Computed values

At the r²SCAN level, V4ZnC2As (space group P-6m2, hexagonal) shows a ΔHf of -0.51 eV/atom.
According to r²SCAN, Ni2Pt (space group Cm, monoclinic) has a ΔHf of -0.02 eV/atom.
At the r²SCAN+rVV10 level, ordered Hg0.5Cd0.5S (space group P3m1, trigonal) shows a ΔHf of -0.49 eV/atom.
At the vdW-DF-cx level, HfMn2P2 (space group I4/mmm, tetragonal) (remark: doubtful: it includes the strain energy of another functional's geometry) shows a ΔHf of -0.84 eV/atom.
According to r²SCAN+rVV10, Tl2AgI3 (space group R-3, rhombohedral) has a ΔHf of -0.59 eV/atom.
According to r²SCAN, VCoAl2 (space group P4/mmm) has a ΔHf of -0.39 eV/atom.
According to r²SCAN, La2GeO4(CO3) (space group P-1, triclinic) has a ΔHf of -2.75 eV/atom.
According to r²SCAN, ordered Mn3Ge0.5Si0.5 (space group P4/mmm, tetragonal) has a ΔHf of -0.22 eV/atom.